Task: estimate the optB86b-vdW result for tetragonal Y₂SnTe₇ [I4/mmm].
Answer: unit-cell volume 613.6 Å³, number of atoms in the cell 20 and volume per atom 30.68 Å³

Q: What does PBE+D3(BJ) give for GaB5N4P2 [Amm2]?
A: The unit-cell volume (Z = 2) is 288.1 Å³.